| crystal | space group | system | functional | result |
|---|---|---|---|---|
| Y2Ni2In | P4/mbm | - | r2SCAN | electrical resistivity of a square nanowire 8 nm wide at 300 K (r2SCAN, with any SOC correction) 32.4 μΩ cm; Drude relaxation time at 300 K (r2SCAN, with any spin-orbit correction) 10.0 fs; phonon contribution to the resistivity at 77 K from Ziman's formula with the r2SCAN functional and any spin-orbit coupling (SOC) correction 6.30 μΩ cm; r²SCAN intraband plasma frequency with spin-orbit coupling correction, if any 3.78 eV; temperature coefficient of the phonon-limited resistivity at 300 K (r2SCAN, with any spin-orbit correction) 0.351 % per K; r2SCAN electrical resistivity anisotropy ratio (max/min, including any SOC correction) 1.58 |
| Zr4Mo3Tc5 | P-6m2 | spin-orbit: if heavy | r2SCAN | electrical resistivity of a square nanowire 8 nm wide at 300 K (r2SCAN, with any SOC correction) 211.3 μΩ cm |